{"formula": "Mg6Zn6In", "sg": "Immm", "xc": "r²SCAN", "400–700 nm absorption cross section per volume of a sphere in water in the small-particle limit [μm²/μm³]": 5.3, "700–1350 nm absorption cross section per volume of a sphere in water in the small-particle limit [μm²/μm³]": 1.3}
{"formula": "Sc4IrZnGa2", "sg": "R-3m", "xc": "r²SCAN", "400–700 nm absorption cross section per volume of a sphere in water in the small-particle limit [μm²/μm³]": 15, "700–1350 nm absorption cross section per volume of a sphere in water in the small-particle limit [μm²/μm³]": 5.9}
{"formula": "La2Fe2Al", "sg": "P4/mbm", "xc": "r²SCAN", "400–700 nm absorption cross section per volume of a sphere in water in the small-particle limit [μm²/μm³]": 16, "700–1350 nm absorption cross section per volume of a sphere in water in the small-particle limit [μm²/μm³]": 4.4}
{"formula": "Ba2IrO4", "sg": "I4/mmm", "xc": "r²SCAN", "400–700 nm absorption cross section per volume of a sphere in water in the small-particle limit [μm²/μm³]": 6.2, "700–1350 nm absorption cross section per volume of a sphere in water in the small-particle limit [μm²/μm³]": 14}
{"formula": "Hf3RhAu2Al3", "sg": "P-62m", "xc": "r²SCAN", "400–700 nm absorption cross section per volume of a sphere in water in the small-particle limit [μm²/μm³]": 14, "700–1350 nm absorption cross section per volume of a sphere in water in the small-particle limit [μm²/μm³]": 5.1}
{"formula": "SrZrCu4Al2", "sg": "P-6m2", "xc": "r²SCAN", "400–700 nm absorption cross section per volume of a sphere in water in the small-particle limit [μm²/μm³]": 18, "700–1350 nm absorption cross section per volume of a sphere in water in the small-particle limit [μm²/μm³]": 7.1}
{"formula": "NaLaPd2In4", "sg": "Amm2", "xc": "r²SCAN", "400–700 nm absorption cross section per volume of a sphere in water in the small-particle limit [μm²/μm³]": 18, "700–1350 nm absorption cross section per volume of a sphere in water in the small-particle limit [μm²/μm³]": 5.5}
{"formula": "SrIn2Ga", "sg": "P4/nmm", "xc": "r²SCAN", "400–700 nm absorption cross section per volume of a sphere in water in the small-particle limit [μm²/μm³]": 11, "700–1350 nm absorption cross section per volume of a sphere in water in the small-particle limit [μm²/μm³]": 5.3}
{"formula": "SrCu4F12", "sg": "Im-3", "xc": "r²SCAN", "400–700 nm absorption cross section per volume of a sphere in water in the small-particle limit [μm²/μm³]": 22, "700–1350 nm absorption cross section per volume of a sphere in water in the small-particle limit [μm²/μm³]": 21}
{"formula": "Hf3MnCo2", "sg": "P4/mmm", "xc": "r²SCAN", "400–700 nm absorption cross section per volume of a sphere in water in the small-particle limit [μm²/μm³]": 9.6, "700–1350 nm absorption cross section per volume of a sphere in water in the small-particle limit [μm²/μm³]": 5.8}
{"formula": "ScNbRu2", "sg": "P4/mmm", "xc": "r²SCAN", "400–700 nm absorption cross section per volume of a sphere in water in the small-particle limit [μm²/μm³]": 8.6, "700–1350 nm absorption cross section per volume of a sphere in water in the small-particle limit [μm²/μm³]": 4.1}
{"formula": "V6W5Mo", "sg": "Immm", "xc": "r²SCAN", "400–700 nm absorption cross section per volume of a sphere in water in the small-particle limit [μm²/μm³]": 11, "700–1350 nm absorption cross section per volume of a sphere in water in the small-particle limit [μm²/μm³]": 4.7}
{"formula": "LaGaGe", "sg": "P3m1", "xc": "r²SCAN", "400–700 nm absorption cross section per volume of a sphere in water in the small-particle limit [μm²/μm³]": 12, "700–1350 nm absorption cross section per volume of a sphere in water in the small-particle limit [μm²/μm³]": 5.4}
{"formula": "La2PtGe", "sg": "P2_1/m", "xc": "r²SCAN", "400–700 nm absorption cross section per volume of a sphere in water in the small-particle limit [μm²/μm³]": 18, "700–1350 nm absorption cross section per volume of a sphere in water in the small-particle limit [μm²/μm³]": 5.7}
{"formula": "Y3Ag4Ga2", "sg": "C2/m", "xc": "r²SCAN", "400–700 nm absorption cross section per volume of a sphere in water in the small-particle limit [μm²/μm³]": 30, "700–1350 nm absorption cross section per volume of a sphere in water in the small-particle limit [μm²/μm³]": 5.3}
{"formula": "Y3O2N", "sg": "Pnma", "xc": "r²SCAN", "400–700 nm absorption cross section per volume of a sphere in water in the small-particle limit [μm²/μm³]": 77, "700–1350 nm absorption cross section per volume of a sphere in water in the small-particle limit [μm²/μm³]": 1.8}
{"formula": "CeRh3B2", "sg": "P6/mmm", "xc": "r²SCAN", "400–700 nm absorption cross section per volume of a sphere in water in the small-particle limit [μm²/μm³]": 14, "700–1350 nm absorption cross section per volume of a sphere in water in the small-particle limit [μm²/μm³]": 4.3}
{"formula": "Pd6ZnIn", "sg": "P4/mmm", "xc": "r²SCAN", "400–700 nm absorption cross section per volume of a sphere in water in the small-particle limit [μm²/μm³]": 18, "700–1350 nm absorption cross section per volume of a sphere in water in the small-particle limit [μm²/μm³]": 5.3}
{"formula": "HfAgB", "sg": "P-3m1", "xc": "r²SCAN", "400–700 nm absorption cross section per volume of a sphere in water in the small-particle limit [μm²/μm³]": 23, "700–1350 nm absorption cross section per volume of a sphere in water in the small-particle limit [μm²/μm³]": 4.3}
{"formula": "Tb5Si3B", "sg": "P6_3/mcm", "xc": "r²SCAN", "400–700 nm absorption cross section per volume of a sphere in water in the small-particle limit [μm²/μm³]": 17, "700–1350 nm absorption cross section per volume of a sphere in water in the small-particle limit [μm²/μm³]": 7.0}
{"formula": "Sr2NiSn6", "sg": "Amm2", "xc": "r²SCAN", "400–700 nm absorption cross section per volume of a sphere in water in the small-particle limit [μm²/μm³]": 20, "700–1350 nm absorption cross section per volume of a sphere in water in the small-particle limit [μm²/μm³]": 5.1}
{"formula": "InAl2Ge2", "sg": "P-3m1", "xc": "r²SCAN", "400–700 nm absorption cross section per volume of a sphere in water in the small-particle limit [μm²/μm³]": 8.1, "700–1350 nm absorption cross section per volume of a sphere in water in the small-particle limit [μm²/μm³]": 4.0}
{"formula": "La5CoSi2", "sg": "Pbam", "xc": "r²SCAN", "400–700 nm absorption cross section per volume of a sphere in water in the small-particle limit [μm²/μm³]": 15, "700–1350 nm absorption cross section per volume of a sphere in water in the small-particle limit [μm²/μm³]": 5.5}
{"formula": "GaGe2Bi", "sg": "I-42d", "xc": "r2SCAN+rVV10", "400–700 nm absorption cross section per volume of a sphere in water in the small-particle limit [μm²/μm³]": 9.0, "700–1350 nm absorption cross section per volume of a sphere in water in the small-particle limit [μm²/μm³]": 4.4}
{"formula": "Nb3V8Pt", "sg": "R3m", "xc": "r²SCAN", "400–700 nm absorption cross section per volume of a sphere in water in the small-particle limit [μm²/μm³]": 11, "700–1350 nm absorption cross section per volume of a sphere in water in the small-particle limit [μm²/μm³]": 3.2}
{"formula": "Ti4N3", "sg": "I4/mmm", "xc": "r²SCAN", "400–700 nm absorption cross section per volume of a sphere in water in the small-particle limit [μm²/μm³]": 20, "700–1350 nm absorption cross section per volume of a sphere in water in the small-particle limit [μm²/μm³]": 4.9}
{"formula": "Pt7Ga", "sg": "Fm-3m", "xc": "r²SCAN", "400–700 nm absorption cross section per volume of a sphere in water in the small-particle limit [μm²/μm³]": 15, "700–1350 nm absorption cross section per volume of a sphere in water in the small-particle limit [μm²/μm³]": 2.7}
{"formula": "In3Se4", "sg": "R-3m", "xc": "r2SCAN+rVV10", "400–700 nm absorption cross section per volume of a sphere in water in the small-particle limit [μm²/μm³]": 7.9, "700–1350 nm absorption cross section per volume of a sphere in water in the small-particle limit [μm²/μm³]": 12}
{"formula": "InSn2S3", "sg": "Immm", "xc": "r²SCAN", "400–700 nm absorption cross section per volume of a sphere in water in the small-particle limit [μm²/μm³]": 11, "700–1350 nm absorption cross section per volume of a sphere in water in the small-particle limit [μm²/μm³]": 5.2}
{"formula": "Ba2PdAs2", "sg": "C2/m", "xc": "r2SCAN+rVV10", "400–700 nm absorption cross section per volume of a sphere in water in the small-particle limit [μm²/μm³]": 15, "700–1350 nm absorption cross section per volume of a sphere in water in the small-particle limit [μm²/μm³]": 7.3}
{"formula": "La2IrGe3", "sg": "Fmmm", "xc": "r²SCAN", "400–700 nm absorption cross section per volume of a sphere in water in the small-particle limit [μm²/μm³]": 13, "700–1350 nm absorption cross section per volume of a sphere in water in the small-particle limit [μm²/μm³]": 5.3}
{"formula": "Sn2TeSe3", "sg": "Pmn21", "xc": "r2SCAN+rVV10", "400–700 nm absorption cross section per volume of a sphere in water in the small-particle limit [μm²/μm³]": 8.8, "700–1350 nm absorption cross section per volume of a sphere in water in the small-particle limit [μm²/μm³]": 1.7}